compound	space group	theory	result
InF3	R-3c	rev-vdW-DF2	unit cell volume (hexagonal axes, Z = 6) 351.8 Å³
La-Bi compound La2Bi	I4/mmm, no. 139	r2SCAN+rVV10	cell volume (Z = 4) 407.4 Å³; volume per atom 33.95 Å³
ordered Zn0.75Cd0.25Se	Amm2, no. 38	PET-MAD-S 1.6 (machine-learned potential)	unit cell volume (16 atoms) 406.7 Å³; volume per atom 25.42 Å³
Co-Ni compound Co7Ni	P-3m1, no. 164	r2SCAN meta-GGA	unit cell volume (16 atoms) 170.6 Å³
CsSbS2	C2/c, no. 15	r2SCAN+rVV10	volume of the unit cell 568.2 Å³; number of atoms in the cell 16
SnPtS2Se2	P3m1	rev-vdW-DF2	unit cell volume (6 atoms) 132.4 Å³; volume per atom 22.07 Å³
C40 TaGe2	P6422	HSE06 hybrid DFT	cell volume V (9 atoms) 143.6 Å³
tetragonal thallium indium ditelluride	-	r2SCAN+D3	unit cell volume 530.6 Å³; number of atoms in the cell 16
α-NbPd3	-	r2SCAN meta-GGA	cell volume 122.2 Å³; number of formula units Z 2
Pb2MgS2Se	P-3m1, no. 164	DFT (PBE)	volume of the unit cell 148.6 Å³; number of formula units Z 1
Tl6I3ClF2	C2/m	r2SCAN+rVV10	unit cell volume (24 atoms) 757.9 Å³
BaPbGeO4	P2_12_12_1, no. 19	r2SCAN meta-GGA	unit cell volume (Z = 4) 489.2 Å³